Computed values

r2SCAN+rVV10 run on Ba₅IrBi₂ (space group No. 62) finished: distance between the nearest barium and iridium atoms = 2.98 Å, distance between the nearest barium and bismuth atoms = 3.54 Å
r2SCAN+rVV10 run on C₁₂H₁₇PS₃ (space group No. 4) finished: distance between the nearest carbon and hydrogen atoms = 1.08 Å, C–C nearest-neighbor distance = 1.39 Å, distance between the nearest carbon and phosphorus atoms = 1.81 Å, distance between the nearest carbon and sulfur atoms = 1.81 Å, distance between the nearest phosphorus and sulfur atoms = 1.97 Å
r2SCAN+rVV10 run on KErS2 (space group R-3m) finished: distance between the nearest erbium and sulfur atoms = 2.73 Å, distance between the nearest potassium and sulfur atoms = 3.15 Å
r2SCAN+rVV10 run on TlAgPu₂Br₈ (space group No. 10) finished: distance between the nearest silver and bromine atoms = 2.79 Å, distance between the nearest plutonium and bromine atoms = 2.82 Å, distance between the nearest thallium and bromine atoms = 3.18 Å
r2SCAN+rVV10 run on Ta₂NiTeSe₄ (space group No. 63) finished: distance between the nearest nickel and selenium atoms = 2.33 Å, distance between the nearest nickel and tellurium atoms = 2.51 Å, distance between the nearest tantalum and selenium atoms = 2.55 Å
r²SCAN run on cubic Laves phase YIr₂ finished: Ir–Ir nearest-neighbor distance = 2.67 Å, distance between the nearest yttrium and iridium atoms = 3.13 Å
r²SCAN run on AgInSn (space group Cm) finished: Ag–Ag nearest-neighbor distance = 2.81 Å, distance between the nearest silver and indium atoms = 2.82 Å, distance between the nearest silver and tin atoms = 2.85 Å
r²SCAN run on PtZnIn4 (space group P4/mmm) finished: distance between the nearest platinum and indium atoms = 2.78 Å, distance between the nearest zinc and indium atoms = 2.81 Å
r2SCAN+rVV10 run on GdYPBr₂ (space group No. 156) finished: distance between the nearest yttrium and phosphorus atoms = 2.76 Å, distance between the nearest gadolinium and phosphorus atoms = 2.79 Å, distance between the nearest yttrium and bromine atoms = 2.93 Å, distance between the nearest gadolinium and bromine atoms = 2.95 Å
r2SCAN+rVV10 run on Pb₂GeBr₆ (space group No. 162) finished: distance between the nearest germanium and bromine atoms = 2.83 Å, distance between the nearest lead and bromine atoms = 3.03 Å
r²SCAN run on La8Zn2In (space group C2/m) finished: distance between the nearest lanthanum and zinc atoms = 2.96 Å, distance between the nearest lanthanum and indium atoms = 3.40 Å
r²SCAN run on MgPd₄Sn₅ (space group No. 12) finished: distance between the nearest palladium and tin atoms = 2.74 Å, distance between the nearest magnesium and palladium atoms = 2.75 Å
r²SCAN run on LaNi₃Si (space group No. 99) finished: distance between the nearest nickel and silicon atoms = 2.28 Å, distance between the nearest lanthanum and nickel atoms = 3.00 Å
r²SCAN run on La₆Pd₂Al (space group No. 71) finished: distance between the nearest lanthanum and palladium atoms = 2.85 Å, distance between the nearest palladium and aluminum atoms = 3.06 Å, distance between the nearest lanthanum and aluminum atoms = 3.28 Å
r²SCAN run on SrCdInGa₂ (space group No. 119) finished: Ga–Ga nearest-neighbor distance = 2.49 Å, distance between the nearest cadmium and gallium atoms = 2.80 Å, distance between the nearest indium and gallium atoms = 2.80 Å, distance between the nearest strontium and gallium atoms = 3.44 Å
r²SCAN run on cubic inverse Heusler Mn₂RhSn (space group No. 216) finished: Mn–Mn nearest-neighbor distance = 2.74 Å, distance between the nearest manganese and rhodium atoms = 2.74 Å, distance between the nearest manganese and tin atoms = 2.74 Å